First-principles data

Within r2SCAN+U, ZnMnF5 (space group C2/c) is found to have an energy separation to the next valence band of the same spin of 0.00 eV.
BrF8K2 (space group C2/m) was studied in r2SCAN meta-GGA, where its energy separation to the next valence band of the same spin equals 0.12 eV and its depth of the opposite-spin valence-band top below the VBM equals 0.14 eV.
CuF5Na (space group C2/c) was studied in r2SCAN meta-GGA, where its energy separation to the next valence band of the same spin equals 0.13 eV.
Within r2SCAN+rVV10, Cl8Na2PbTc (space group P2/m) is found to have an energy separation to the next valence band of the same spin of 0.11 eV.
LiMnO2 (space group Pmmn) was studied in r2SCAN+U, where its energy separation to the next valence band of the same spin equals 0.45 eV.
Within r2SCAN meta-GGA, Gd2Na2O10Ti3 (space group I4/mmm) is found to have an energy separation to the next valence band of the same spin of 0.00 eV.
Within r2SCAN+rVV10, OsBr4 (osmium tetrabromide) (space group Pbca) is found to have an energy separation to the next valence band of the same spin of 0.00 eV.
Br4FeRbTl (space group P21) was studied in r2SCAN+U+rVV10, where its energy separation to the next valence band of the same spin equals 0.48 eV.
Ti2O3 (titanium(III) oxide) (space group C2/m) was studied in r2SCAN+U, where its energy separation to the next valence band of the same spin equals 0.00 eV.
O7RaSi2V (space group I4/mmm) was studied in r2SCAN+U, where its energy separation to the next valence band of the same spin equals 1.70 eV.
Within r2SCAN+rVV10, C12H8Cl2CuN4 (space group P21/c) is found to have an energy separation to the next valence band of the same spin of 0.00 eV.
Ba5MnN5 (space group C2/m) was studied in r2SCAN meta-GGA, where its energy separation to the next valence band of the same spin equals 0.03 eV.
Within r2SCAN+U, Cr4O(PO4)2 (space group P21/c) is found to have an energy separation to the next valence band of the same spin of 0.00 eV.
Sr2FeF6 (space group P21/c) was studied in r2SCAN+U, where its energy separation to the next valence band of the same spin equals 0.00 eV and its depth of the opposite-spin valence-band top below the VBM equals 1.53 eV.
Within r2SCAN+U, O8SrTi4 (space group C2/m) is found to have an energy separation to the next valence band of the same spin of 0.07 eV.
Ca2IrO6Pt (space group C2/m) was studied in r2SCAN meta-GGA, where its energy separation to the next valence band of the same spin equals 0.39 eV.